First-principles data

Task: estimate the DFT (r2SCAN) result for Zr4C3N (R-3m).
Answer: ε2^inter(3 eV) 11 and ε2^inter(5 eV) 11

Task: estimate the r²SCAN+rVV10 result for In2BiSe (indium bismuth selenide) (I4_1/amd).
Answer: elastic stiffness constant C11 110 GPa, elastic stiffness constant C12 25.1 GPa, elastic stiffness constant C13 28.3 GPa, elastic stiffness constant C33 118 GPa, elastic stiffness constant C44 15.7 GPa and elastic stiffness constant C66 20.5 GPa

Q: What does r²SCAN and HSE06 give for Ca7CuPt2O12 (calcium copper platinum oxide) (C2) (remark: signs depend on the cell's orientation)?
A: The piezoelectric modulus e14 is -0.09 C m⁻², the piezoelectric modulus e16 is -0.22 C m⁻², the piezoelectric modulus e21 is -0.21 C m⁻², the piezoelectric modulus e22 is -0.45 C m⁻², the piezoelectric modulus e23 is -0.22 C m⁻² and the piezoelectric modulus e25 is -0.12 C m⁻².

Q: What does r²SCAN with spin–orbit coupling give for electrons in Bi2Cu2O2SeS (P4mm) (remark: The undoped crystal's own electrons and holes change the coefficient by 10 μV/K or more up to 10¹⁹ per cm³ at 600 K and up to 10¹⁹ at 900 K, and the second set's often at heavier doping and lower temperature too. Those values hang on the gap, and on giving electrons and holes the same relaxation time. r2SCAN usually makes a gap too narrow. HSE06 gives these bands a gap of 0.82 eV)?
A: The thermopower S with 1e+18 carriers/cm³ at 900 K is -146 μV K⁻¹, the thermopower S with 1e+19 carriers/cm³ at 900 K is -173 μV K⁻¹, the thermopower S with 1e+20 carriers/cm³ at 900 K is -187 μV K⁻¹ and the thermopower S with 1e+21 carriers/cm³ at 900 K is -104 μV K⁻¹.

Task: estimate the r²SCAN+rVV10 result for RuHF5 (C2/c).
Answer: atomic volume 11.7 Å³/atom

Task: estimate the hybrid HSE06, Reuss's bound at 300 K result for ZrAl4C4 (P-3m1).
Answer: Reuss bulk modulus BR at 300 K (HSE06) 182.3 GPa

Q: What does DFT (r2SCAN) give for LiBa2GaP2S (I-4m2)?
A: The calculated minimum direct energy gap is 1.09 eV.

Q: What does DFT (r2SCAN) give for Rb2PaWO6 (rubidium protactinium tungsten oxide) (Fm-3m)?
A: The density of states at the Fermi level is 0.45 per eV per atom.

Task: estimate the r²SCAN+rVV10 result for the (010) surface of K2MnP2S6 (P21/c) (ending in K over S, from the bulk band edges).
Answer: surface electron affinity χ 2.25 eV

Task: estimate the DFT (r2SCAN) result for CaLa2TiO6 (calcium lanthanum titanium oxide) (P2_1/c).
Answer: elastic stiffness constant C11 252 GPa, elastic stiffness constant C12 126 GPa, elastic stiffness constant C13 102 GPa, elastic stiffness constant C22 227 GPa, elastic stiffness constant C23 93.9 GPa and elastic stiffness constant C33 236 GPa

Q: What does hybrid DFT (HSE06) give for KTiCl3 (P1)?
A: The largest unsigned sphere-projected magnetic moment among titanium sites is 1.51 μB.

Q: What does hybrid DFT (HSE06) give for BaCeCuS4 (barium cerium copper sulfide) (P2_1/m)?
A: The calculated energy gap is 0.00 eV.